Computed values

formula  symmetry  theory  result
V-Co-Ir compound VCoIr2  P4/mmm, tetragonal  r2SCAN  unscreened plasma frequency 4.05 eV; Fermi-surface rms average of vF 3.72 ×10⁵ m/s; product of electrical resistivity ρ and carrier mean free path λ 12.4 ×10⁻¹⁶ Ω m²; min. plasma freq. 3.98 eV; ħω_p (max) 4.20 eV; resistivity–mean free path product along the best axis 10.7 ×10⁻¹⁶ Ω m²
Y2NiIrB2N2  P-4m2, tetragonal  r2SCAN  EFG asymmetry parameter η at the B site 0.64; Vzz(N) 0.61 ×10²¹ V/m²; EFG asymmetry parameter η at the N site 0.58